First-principles data

Cd2Si2P3I3 (space group Cm) by DFT (LDA) -> volume of the unit cell 475.0 Å³, number of formula units Z 2
LuPb2 (space group Cmcm) by DFT (r2SCAN) -> volume of the unit cell 329.3 Å³, number of formula units Z 4
SnPbSSe (space group P2/m) by DFT (PBEsol) -> volume of the unit cell (8 atoms) 207.4 Å³, volume per atom 25.92 Å³
rocksalt ScN (space group Fm-3m) by DFT (PBE) -> volume of the unit cell (8 atoms) 91.74 Å³
Li-Zr-Pd-Ga compound LiZrPdGa (space group F-43m) by DFT (r2SCAN) -> volume of the unit cell (Z = 4) 250.2 Å³
CBiO3 (space group R-3m) by rVV10 -> volume of the unit cell (hexagonal axes) 417.8 Å³, number of atoms in the cell 30
In2Ge2O7 (space group Fd-3m) by SevenNet-0 (machine-learned potential) -> volume of the unit cell 962.8 Å³, number of formula units Z 8
Al2SiO5 (space group Cmcm) by DFT (PBEsol) -> volume of the unit cell 297.6 Å³, number of atoms in the cell 32, volume per atom 9.300 Å³
La-Rh-Ir compound La5RhIr2 (space group Cmcm) by DFT (r2SCAN) -> volume of the unit cell (Z = 4) 1077 Å³
Li2CP2 (space group I4/mmm) by MACE-MPA-0 (machine-learned potential) (remark: doubtful: it relaxed to a cell whose proportions differ from the given one's by over 8%) -> volume of the unit cell 233.5 Å³, number of atoms in the cell 10
epsilon-TiH2 (space group I4/mmm) by PET-OMAD-S (machine-learned potential) -> volume of the unit cell 41.70 Å³, number of atoms in the cell 6
Li3MnF6 (lithium manganese fluoride) (space group C2/m) by r²SCAN+U -> volume of the unit cell 390.0 Å³, number of formula units Z 4